Calculated properties

Formula; Symmetry; Theory; Result
cubic Ta4GaSe8; #216; r²SCAN; "interband ε2 (3 eV) 9.1; interband ε2 (5 eV) 9.5"
hexagonal Ir3TiY2; #194; r²SCAN; "interband ε2 (0.5 eV) 88; interband ε2 (0.75 eV) 45; interband ε2 (1 eV) 28; interband ε2 (1.25 eV) 26; interband ε2 (1.5 eV) 25; interband ε2 (2 eV) 24"
tetragonal AuAgBaSb2; #129; r²SCAN+rVV10; "interband ε2 (3 eV) 14; interband ε2 (5 eV) 7.1"
orthorhombic InPd3Ca3; #63; r²SCAN; "interband ε2 (0.5 eV) 87; interband ε2 (0.75 eV) 59; interband ε2 (1 eV) 34; interband ε2 (1.25 eV) 19; interband ε2 (1.5 eV) 13; interband ε2 (2 eV) 6.8"
CaLaCuAu; F-43m; r²SCAN; "interband ε2 (3 eV) 6.8; interband ε2 (5 eV) 9.2"
tetragonal Al4CoSc5; #123; r²SCAN; "interband ε2 (0.5 eV) 24; interband ε2 (0.75 eV) 25; interband ε2 (1 eV) 21; interband ε2 (1.25 eV) 23; interband ε2 (1.5 eV) 28; interband ε2 (2 eV) 24"
cubic IrFeHfSc; #216; r²SCAN; "interband ε2 (0.5 eV) 41; interband ε2 (0.75 eV) 45; interband ε2 (1 eV) 32; interband ε2 (1.25 eV) 21; interband ε2 (1.5 eV) 18; interband ε2 (2 eV) 18"
rhombohedral IrSrBaSi; #160; r²SCAN+rVV10; "interband ε2 (3 eV) 5.9; interband ε2 (5 eV) 3.4"
orthorhombic ZnPt3Ba2; #25; r²SCAN; "interband ε2 (0.5 eV) 15; interband ε2 (0.75 eV) 17; interband ε2 (1 eV) 8.6; interband ε2 (1.25 eV) 11; interband ε2 (1.5 eV) 12; interband ε2 (2 eV) 14"
monoclinic Cu2La3Si4; #12; r²SCAN; "interband ε2 (3 eV) 13; interband ε2 (5 eV) 8.4"
trigonal Sn6RhBa2; #164; r²SCAN; "interband ε2 (0.5 eV) 71; interband ε2 (0.75 eV) 50; interband ε2 (1 eV) 35; interband ε2 (1.25 eV) 30; interband ε2 (1.5 eV) 24; interband ε2 (2 eV) 21"
tetragonal SnLa2Se; #141; r²SCAN+rVV10; "interband ε2 (3 eV) 8.4; interband ε2 (5 eV) 8.0"